We ran hybrid DFT (HSE06) on Na3LiMn2O6 (C2/m) and found that its calculated least direct gap is 3.87 eV. We ran DD-r2SCANH with spin-orbit coupling on monoclinic Ga2 Ge1 I8 (C2/m) and found that its calculated band gap is 3.31 eV. We ran DFT (r2SCAN) on orthorhombic Al5 Fe4 Ni1 (Pmmm) (remark: metallic, and in good metals electrons carry most of the heat) and found that its bulk over shear modulus is 1.79, its longitudinal sound speed is 6.09 km/s, its transverse sound speed is 3.45 km/s, its mean sound speed is 3.83 km/s, its Debye temperature is 493 K and its minimum lattice thermal conductivity is 1.3 W/(m K). We ran r2SCAN+rVV10 on B2 CsCl and found that its distance to the next valence band is 0.00 eV. We ran r2SCAN+rVV10 on monoclinic C<sub>7</sub>H<sub>4</sub>N<sub>2</sub>O<sub>2</sub>Se (P2<sub>1</sub>) and found that its electron density of states mass is 9.2 m_e, its effective density of conduction states at 300 K is 6.9e+20 per cm³, its distance to the next conduction band is 0.00 eV, its hole mass is 5.4 m_e, its hole density of states mass is 5.2 m_e and its effective density of valence states at 300 K is 3e+20 per cm³. When substitutional P on the Ge site in triclinic Ge7 Si25 (P1) (under growth conditions most conducive to the defect, on the 1a site at (0.87, 0.37, 0.75)) is calculated with r2SCAN with HSE06 band edges, the formation energy with Fermi level at valence band top (charge +1) is -0.18 eV and the formation energy with Fermi level at valence band top (charge 0) is 0.85 eV. We ran vdW-DF-cx on cubic In1 Li2 Ni1 (F-43m) and found that its elastic constant C44 is 48.17 GPa, its Poisson's ratio (Hill average) is 0.297, its longitudinal speed of sound in a polycrystal is 4.404 km/s, its transverse speed of sound in a polycrystal is 2.366 km/s and its elastic Debye temperature is 319.7 K. When the (111) surface of antifluorite Li2Se (Fm-3m) (ending in Li over Se, from the bulk band edges) is calculated with hybrid DFT (HSE06), the surface electron affinity is 1.20 eV.